[r²SCAN] Dy1 Mn6 Sn6 (101̄0) [P6/mmm, #191], top layer DyMn₂Sn₂, then 2 Sn and, on the other side, top layer 2 Sn, then 4 Mn: surface energy averaged over both terminations = 0.93 J/m^2, average tensile surface stress (τ11 + τ22)/2 = 0.7 N/m
[HSE06 + SOC] wolframite-type ScNbO4 [P2/c], holes: Seebeck coefficient α for a doping density of 1e+18/cm³ at 600 K = 842 uV/K, Seebeck coefficient α for a doping density of 1e+19/cm³ at 600 K = 643 uV/K, Seebeck coefficient α for a doping density of 1e+20/cm³ at 600 K = 445 uV/K, Seebeck coefficient α for a doping density of 1e+21/cm³ at 600 K = 251 uV/K
[r²SCAN] Ge2 N16 Si9 Ti1 [Pm, #6]: volumetric mass density = 3.62 g/cc, decomposition energy (negative if stable) = 44 meV per atom, E_coh = 5.77 eV atom⁻¹
[r2SCAN+rVV10] C₁₀H₁₆O₄S₂ [P1̄, #2]: C11 = 22.4 GPa, C12 = 10.7 GPa, C13 = 16.3 GPa, C22 = 19.8 GPa, C23 = 10.5 GPa, C33 = 36.4 GPa
[r2SCAN+rVV10] Ac1 Pu2 Rb3 Te6 [C2/m, #12]: formation energy relative to the convex hull = 4 meV per atom, E_coh = 3.95 eV atom⁻¹, volumetric mass density = 6.00 g/cc, formation energy with SOC = -1.531 eV atom⁻¹
[r²SCAN] Ca2 Ge4 Pt3 Ta1 [P4̄m2, #115]: lightness (L*) = 77, CIE a* = 0.00, CIELAB b* (+ yellow, − blue) = 5, CIELAB chroma C* = 5
[r2SCAN+U] BaDy2NiO5 [Immm] (remark: 4f levels left out): formation energy relative to the convex hull = 5 meV per atom, volumetric mass density = 8.12 g/cc, total mag. moment w/o 4f contribution = 0.00 μB per formula unit
[r²SCAN] Ti5VZn4 [P4/mmm] (remark: With all its spins parallel, the crystal lies 65 meV per spin above this order in r2SCAN, which is far less than in the model. So its spins don't follow the model, and none of these values can be relied on): avg. spin mag. moment per V (own + induced) = 2.38 μ_B
[AM05] Ba1 Ca1 S4 Si1 [P2₁/m, #11] (remark: doubtful: it includes the strain energy of another functional's geometry): formation energy from the elements = -1.6 eV atom⁻¹
[r2SCAN+U, with HSE06's ε∞] h-gadolinium orthoferrite: maximum zone-center phonon frequency with LO-TO splitting = 725 cm-1
[r²SCAN] Ge1 Si3 Ti2 [Cm, #8]: formation energy from the elements = -0.3 eV atom⁻¹
[r²SCAN] V3RuIr6 [P21/m], 99Ru Mössbauer spectrum: isomeric shift of ruthenium referred to Ru metal = -0.05 mm/s, eQV_zz(Ru) = -0.24 mm/s, Ru-site Vzz = -3.12 ×10²¹ V/m², asymmetry parameter of the electric field gradient at Ru = 0.53
[r²SCAN] Cu1 Mg2 Y2 [Ibam, #72]: ε1 at 633 nm = -10, dielectric loss factor ε″ at 633 nm wavelength = 19
[r²SCAN] beryllium oxide [P4₂/mnm, #136], As replacing Be (As_Be), site fraction 1/16: ΔE_sub = 9.7 eV
[r2SCAN with HSE06 band edges] β-molybdenum disilicide [P6₂22, #180], B replacing Si (B_Si), at the chemical potential limit most favorable to the defect: formation energy for EF in the middle of the band gap = 1.03 eV
[r²SCAN] Ag2 Li1 Rb1 Te2 [P3̄m1, #164]: hole effective mass mh* harmonically averaged over directions = 0.261 m_e
[r²SCAN] Eu1 In7 Pd2 [I4/mmm, #139]: electronic DOS at the Fermi energy = 0.35 per eV per atom
[r²SCAN] Ge2 Ru2 Y3 [Pbcm, #57]: ⟨q_Bader⟩(Y) = 1.59 e, ⟨q_Bader⟩(Ru) = -1.35 e, ⟨q_Bader⟩(Ge) = -1.03 e
[r²SCAN] La1 Pt4 Rh1 [Cmmm, #65]: C11 = 288 GPa, C12 = 144 GPa, C13 = 131 GPa, C22 = 284 GPa, C23 = 129 GPa, C33 = 376 GPa
[r²SCAN] Mg5 Sc2 Y1 [I4/mmm, #139]: C11 = 105 GPa, C12 = -3.5 GPa, C13 = 37.3 GPa, C33 = 64.1 GPa, C44 = 48.0 GPa, C66 = 14.6 GPa
[rVV10] S5 Se5 Sn2 Ti3 [P3m1, #156], in the Hf₃Sn₂S₅Se₅ lattice: lowest optical phonon frequency at Γ (imaginary shown as negative) = -117.0 cm-1
[r2SCAN+U] Ba3 Cr2 O9 Ta1 [Ama2, #40]: Cr-site Vzz = -4.86 ×10²¹ V/m², asymmetry parameter of the electric field gradient at Cr = 0.28, Cr quadrupolar coupling constant CQ (absolute value) = 17.6 MHz, position of the highest-frequency peak in the chromium NQR spectrum = 8.92 MHz, Ta-site Vzz = 4.19 ×10²¹ V/m², asymmetry parameter of the electric field gradient at Ta = 0.43
[r2SCAN+rVV10] La4SiSb2 [I-42d]: Sb-site Vzz = -6.40 ×10²¹ V/m², asymmetry parameter of the electric field gradient at Sb = 0.98, Sb quadrupolar coupling constant CQ (absolute value) = 84.0 MHz, position of the highest-frequency peak in the antimony NQR spectrum = 22.3 MHz
[r²SCAN] In2 O5 Zn2 [R3m, #160]: NLO coefficient d_powder = 1.25 pm/V, largest second-harmonic generation d coefficient for all-parallel polarisations = 1.56 pm/V, Miller's delta = 0.031 pm/V